Computed values

| compound | method | binding energy Eb [meV/Å^2] | interlayer spacing [angstrom] | interfacial dipole [eV] |
|---|---|---|---|---|
| SnSe₂/ZrNCl heterobilayer | r2SCAN+rVV10 | 12.06 | 3.458 | 0.056 |
| HfSe2 on WTeS | r2SCAN+rVV10 | 15.60 | 3.397 | -0.001 |
| Mo0.75W0.25Te2 on PbI2 | r2SCAN+rVV10 | 11.59 | 3.866 | 0.029 |
| WSi₂N₄/Mo₀.₅W₀.₅Se₂ heterobilayer | r2SCAN+rVV10 | 19.2 | 3.38 | -0.146 |